## 1T-NbS2 [P-3m1]
PBE+D3(BJ) results
conventional cell volume: 54.77 Å³
number of formula units Z: 1

## TiSi [Cmcm, No. 63]
PET-MAD-S 1.6 (machine-learned potential) results
conventional cell volume (8 atoms): 118.5 Å³

## FeSrOSe [Pnma, No. 62]
r2SCAN results
conventional cell volume: 333.6 Å³
number of formula units Z: 4
volume per atom: 20.85 Å³

## PtTa5 [C2/m, No. 12]
r2SCAN results
conventional cell volume: 209.4 Å³
number of formula units Z: 2

## Cr3SiP [P-421m, No. 113]
PBEsol results
conventional cell volume (Z = 2): 131.2 Å³

## PdK2Br4 [P4/mmm, No. 123]
PBEsol results
conventional cell volume (7 atoms): 231.7 Å³
volume per atom: 33.10 Å³

## Y2Ba2O5 [P21/c, No. 14]
PBEsol results
remark: doubtful: the cell's symmetry or starting geometry may have kept it from a lower structure
conventional cell volume: 435.4 Å³
number of atoms in the cell: 18

## Ba7SnAs16S32 [P1]
HSEsol results
conventional cell volume (56 atoms): 1464 Å³

## chromite (Cr2FeO4)
optB88-vdW results
conventional cell volume (Z = 8): 583.5 Å³

## Be2C [P63/mmc, No. 194]
r2SCANh results
conventional cell volume (12 atoms): 83.52 Å³

## Bi2TeSe2 [P3m1, No. 156]
r2SCAN+rVV10 results
conventional cell volume: 631.4 Å³
number of formula units Z: 4

## inverse perovskite BaLiF3
PBEsol results
conventional cell volume: 62.05 Å³
number of atoms in the cell: 5